According to DFT (r2SCAN), Y$_{6}$SiAs$_{2}$S$_{3}$ (#12) has a partial DOS of Y 4d states at E$_{F}$ per eV and Y atom of 0.41, a partial DOS of Si 3p states at E$_{F}$ per eV and Si atom of 0.12, a partial DOS of As 4s states at E$_{F}$ per eV and As atom of 0.002, a partial DOS of As 4p states at E$_{F}$ per eV and As atom of 0.075 and a partial DOS of S 3p states at E$_{F}$ per eV and S atom of 0.054. According to DFT (r2SCAN), Ag6SbO6 (P-31c) has a partial DOS of Ag 4d states at E$_{F}$ per eV and Ag atom of 0.33, a partial DOS of Sb 5s states at E$_{F}$ per eV and Sb atom of 0.006, a partial DOS of Sb 5p states at E$_{F}$ per eV and Sb atom of 0.028 and a partial DOS of O 2p states at E$_{F}$ per eV and O atom of 0.37. According to DFT (r2SCAN), Fe$_{2}$SiP (#26) has a partial DOS of Fe 3d states at E$_{F}$ per eV and Fe atom of 0.72, a partial DOS of Si 3p states at E$_{F}$ per eV and Si atom of 0.086 and a partial DOS of P 3p states at E$_{F}$ per eV and P atom of 0.078. At the DFT (r2SCAN) level, YNi$_{2}$Al$_{3}$ (#191) shows a partial DOS of Y 4d states at E$_{F}$ per eV and Y atom of 0.57, a partial DOS of Ni 3d states at E$_{F}$ per eV and Ni atom of 0.30 and a partial DOS of Al 3p states at E$_{F}$ per eV and Al atom of 0.21. At the DFT (r2SCAN) level, Sc$_{5}$Zr$_{4}$Ag (#123) shows a partial DOS of Sc 3d states at E$_{F}$ per eV and Sc atom of 0.84, a partial DOS of Zr 4d states at E$_{F}$ per eV and Zr atom of 1.03 and a partial DOS of Ag 4d states at E$_{F}$ per eV and Ag atom of 0.034. At the DFT (r2SCAN) level, La$_{2}$Zn$_{5}$Si (#63) shows a partial DOS of La 5d states at E$_{F}$ per eV and La atom of 0.90, a partial DOS of La 4f states at E$_{F}$ per eV and La atom of 0.11, a partial DOS of Zn 3d states at E$_{F}$ per eV and Zn atom of 0.009 and a partial DOS of Si 3p states at E$_{F}$ per eV and Si atom of 0.24. At the DFT (r2SCAN) level, Sr$_{2}$Ag$_{4}$In$_{5}$ (#71) shows a partial DOS of Sr 4d states at E$_{F}$ per eV and Sr atom of 0.45, a partial DOS of Ag 4d states at E$_{F}$ per eV and Ag atom of 0.047, a partial DOS of In 5s states at E$_{F}$ per eV and In atom of 0.057 and a partial DOS of In 5p states at E$_{F}$ per eV and In atom of 0.45. According to r2SCAN+rVV10, Sc$_{4}$PBr$_{6}$ (#55) has a partial DOS of Sc 3d states at E$_{F}$ per eV and Sc atom of 0.57, a partial DOS of P 3p states at E$_{F}$ per eV and P atom of 0.017 and a partial DOS of Br 4p states at E$_{F}$ per eV and Br atom of 0.024. At the DFT (r2SCAN) level, Sr$_{2}$Ca$_{5}$Sn$_{3}$N$_{2}$ (#65) shows a partial DOS of Sr 4d states at E$_{F}$ per eV and Sr atom of 0.13, a partial DOS of Ca 3d states at E$_{F}$ per eV and Ca atom of 0.030, a partial DOS of Sn 5s states at E$_{F}$ per eV and Sn atom of 0.030, a partial DOS of Sn 5p states at E$_{F}$ per eV and Sn atom of 0.16 and a partial DOS of N 2p states at E$_{F}$ per eV and N atom of 0.029. According to DFT (r2SCAN), Y3Mg3Ag2Au (P-62m) has a partial DOS of Y 4d states at E$_{F}$ per eV and Y atom of 1.46, a partial DOS of Ag 4d states at E$_{F}$ per eV and Ag atom of 0.059 and a partial DOS of Au 5d states at E$_{F}$ per eV and Au atom of 0.066. At the DFT (r2SCAN) level, Sr$_{2}$Pd$_{3}$Sb$_{2}$ (#12) shows a partial DOS of Sr 4d states at E$_{F}$ per eV and Sr atom of 0.43, a partial DOS of Pd 4d states at E$_{F}$ per eV and Pd atom of 0.20, a partial DOS of Sb 5s states at E$_{F}$ per eV and Sb atom of 0.040 and a partial DOS of Sb 5p states at E$_{F}$ per eV and Sb atom of 0.36. According to DFT (r2SCAN), HfTi$_{2}$Ru (#71) has a partial DOS of Hf 5d states at E$_{F}$ per eV and Hf atom of 0.71, a partial DOS of Ti 3d states at E$_{F}$ per eV and Ti atom of 1.28 and a partial DOS of Ru 4d states at E$_{F}$ per eV and Ru atom of 0.19. According to DFT (r2SCAN), Zr$_{3}$Pd$_{4}$P$_{3}$ (#62) has a partial DOS of Zr 4d states at E$_{F}$ per eV and Zr atom of 0.92, a partial DOS of Pd 4d states at E$_{F}$ per eV and Pd atom of 0.28 and a partial DOS of P 3p states at E$_{F}$ per eV and P atom of 0.14. At the DFT (r2SCAN) level, CaMg$_{11}$Ag (#12) shows a partial DOS of Ca 3d states at E$_{F}$ per eV and Ca atom of 1.09 and a partial DOS of Ag 4d states at E$_{F}$ per eV and Ag atom of 0.032. At the DFT (r2SCAN) level, Pd$_{4}$Pt$_{3}$Ga (#12) shows a partial DOS of Pd 4d states at E$_{F}$ per eV and Pd atom of 1.32, a partial DOS of Pt 5d states at E$_{F}$ per eV and Pt atom of 1.05, a partial DOS of Ga 4s states at E$_{F}$ per eV and Ga atom of 0.10 and a partial DOS of Ga 4p states at E$_{F}$ per eV and Ga atom of 0.12. According to DFT (r2SCAN), Sc$_{2}$MgAg$_{3}$ (#164) has a partial DOS of Sc 3d states at E$_{F}$ per eV and Sc atom of 1.15 and a partial DOS of Ag 4d states at E$_{F}$ per eV and Ag atom of 0.058. According to DFT (r2SCAN), Fe2Al (Pnma) has a partial DOS of Fe 3d states at E$_{F}$ per eV and Fe atom of 0.55 and a partial DOS of Al 3p states at E$_{F}$ per eV and Al atom of 0.23. According to DFT (r2SCAN), CaMg$_{2}$Ga (#63) has a partial DOS of Ca 3d states at E$_{F}$ per eV and Ca atom of 0.57, a partial DOS of Ga 4s states at E$_{F}$ per eV and Ga atom of 0.021 and a partial DOS of Ga 4p states at E$_{F}$ per eV and Ga atom of 0.77. At the DFT (r2SCAN) level, MnCu$_{5}$Ge$_{2}$ (#123) shows a partial DOS of Mn 3d states at E$_{F}$ per eV and Mn atom of 0.50, a partial DOS of Cu 3d states at E$_{F}$ per eV and Cu atom of 0.087, a partial DOS of Ge 4s states at E$_{F}$ per eV and Ge atom of 0.071 and a partial DOS of Ge 4p states at E$_{F}$ per eV and Ge atom of 0.28. At the DFT (r2SCAN) level, YNbCo4B4 (P4/mmm) shows a partial DOS of Y 4d states at E$_{F}$ per eV and Y atom of 0.41, a partial DOS of Nb 4d states at E$_{F}$ per eV and Nb atom of 1.17, a partial DOS of Co 3d states at E$_{F}$ per eV and Co atom of 0.85 and a partial DOS of B 2p states at E$_{F}$ per eV and B atom of 0.17. According to DFT (r2SCAN), ZrPd$_{12}$Bi$_{3}$ (#123) has a partial DOS of Zr 4d states at E$_{F}$ per eV and Zr atom of 0.53, a partial DOS of Pd 4d states at E$_{F}$ per eV and Pd atom of 0.51, a partial DOS of Bi 6s states at E$_{F}$ per eV and Bi atom of 0.056 and a partial DOS of Bi 6p states at E$_{F}$ per eV and Bi atom of 1.11. At the DFT (r2SCAN) level, Sc$_{3}$SiC (#127) shows a partial DOS of Sc 3d states at E$_{F}$ per eV and Sc atom of 0.76, a partial DOS of Si 3p states at E$_{F}$ per eV and Si atom of 0.013 and a partial DOS of C 2p states at E$_{F}$ per eV and C atom of 0.028. At the DFT (r2SCAN) level, LaMg$_{2}$ (#194) shows a partial DOS of La 5d states at E$_{F}$ per eV and La atom of 1.75 and a partial DOS of La 4f states at E$_{F}$ per eV and La atom of 0.15. At the DFT (r2SCAN) level, Sc$_{4}$Rh$_{3}$Ag (#123) shows a partial DOS of Sc 3d states at E$_{F}$ per eV and Sc atom of 0.40, a partial DOS of Rh 4d states at E$_{F}$ per eV and Rh atom of 0.22 and a partial DOS of Ag 4d states at E$_{F}$ per eV and Ag atom of 0.057.